tetragonal Zr5Au4Co [P4/mmm]
functional: SevenNet-l3i5 (machine-learned potential)
unit cell volume: 193.9 Å³
number of atoms in the cell: 10

monoclinic Ba3(O2)7 [C2/m]
functional: r2SCAN+rVV10
unit cell volume (Z = 2): 556.9 Å³

monoclinic Sr2LaScO5 [C2]
functional: r²SCAN
unit cell volume: 553.3 Å³
number of atoms in the cell: 36
volume per atom: 15.37 Å³

Ti2Cu3Ru [Cmmm]
functional: HSE12s
unit cell volume (12 atoms): 162.9 Å³

orthorhombic K2CuCl [Cmcm]
functional: r²SCAN
unit cell volume: 516.3 Å³
number of atoms in the cell: 16
volume per atom: 32.27 Å³

tetragonal Y6Pb3O2 [I4/mmm]
functional: MACE-MPA-0 (machine-learned potential)
unit cell volume: 554.1 Å³
number of atoms in the cell: 22

orthorhombic ZnBe2Te3 [Imm2]
functional: r2SCAN+rVV10
unit cell volume (12 atoms): 290.0 Å³

TlCu2BrCl2 [P21/m]
functional: r2SCAN+rVV10
unit cell volume (Z = 2): 277.7 Å³

tetragonal Mn2FePdNi2 [P4mm]
functional: PBEsol
unit cell volume (6 atoms): 73.68 Å³

Cu2InAlO4 [P-3m1]
functional: SevenNet-l3i5+D3(BJ) (machine-learned potential)
unit cell volume: 94.86 Å³
number of atoms in the cell: 8
volume per atom: 11.86 Å³

orthorhombic Fe5Co6Ga [Cmmm]
functional: MACE-MPA-0 (machine-learned potential)
unit cell volume (Z = 2): 281.8 Å³

orthorhombic YMo2N5 [Pmmn]
functional: r²SCAN
unit cell volume: 217.1 Å³
number of atoms in the cell: 16
volume per atom: 13.57 Å³

orthorhombic K2CdBrCl3 [Immm]
functional: r2SCAN+rVV10
unit cell volume: 435.0 Å³
number of atoms in the cell: 14

orthorhombic Li2CaGeSe2S2 [Fmm2]
functional: PBEsol
unit cell volume: 656.6 Å³
number of formula units Z: 4

CaSc4B4ON2 [P-3m1]
functional: r²SCAN
unit cell volume (24 atoms): 266.9 Å³

NaCl-type GaSb
functional: PBEsol
unit cell volume: 184.9 Å³
number of atoms in the cell: 8
volume per atom: 23.11 Å³

triclinic Ba4Sn3GeO12 [P1]
functional: r²SCAN
unit cell volume: 364.1 Å³
number of formula units Z: 1
volume per atom: 18.20 Å³

monoclinic HfZr7O12S4 [P2_1]
functional: r²SCAN
unit cell volume (48 atoms): 612.5 Å³
volume per atom: 12.76 Å³

H-phase Ti2CS
functional: revTPSS
unit cell volume: 98.96 Å³
number of atoms in the cell: 8

Y2CrB2 [P42/mnm]
functional: PBE
unit cell volume (Z = 4): 339.8 Å³

NaCl-type HfC
functional: AM05
unit cell volume: 97.92 Å³
number of atoms in the cell: 8
volume per atom: 12.24 Å³

tetragonal ScRhAu2 [P4/mmm]
functional: PET-MAD-S 1.6 (machine-learned potential)
unit cell volume: 66.64 Å³
number of formula units Z: 1

tetragonal Li19Cu2Zn3Si8 [P-4]
functional: PBEsol
unit cell volume (Z = 1): 422.4 Å³

orthorhombic B2NP [Ima2]
functional: PET-MAD-S 1.6 (machine-learned potential)
unit cell volume (Z = 8): 283.2 Å³

orthorhombic LiBa2Si3 [Fmmm]
functional: PBE
unit cell volume (48 atoms): 1294 Å³
volume per atom: 26.96 Å³

half-Heusler CuMnSb
functional: WC
remark: not the ground state
unit cell volume: 214.7 Å³
number of formula units Z: 4

triclinic C6H12O6Re2S2 [P-1]
functional: r2SCAN+rVV10
unit cell volume (Z = 1): 305.3 Å³

cubic SrCaTiZrO6 [F-43m]
functional: PBE
unit cell volume: 524.0 Å³
number of formula units Z: 4

tetragonal Ni2O(PO4) [I4_1/amd]
functional: r2SCAN+U
unit cell volume (Z = 4): 334.1 Å³

trigonal Bi4As2Se3 [P-3m1]
functional: r2SCAN+D3(BJ)
unit cell volume: 251.4 Å³
number of formula units Z: 1
volume per atom: 27.93 Å³

perovskite-type LuRh3B
functional: r²SCAN
unit cell volume: 71.05 Å³
number of atoms in the cell: 5

orthorhombic SO3 [P2_12_12_1]
functional: r²SCAN
unit cell volume: 223.8 Å³
number of formula units Z: 4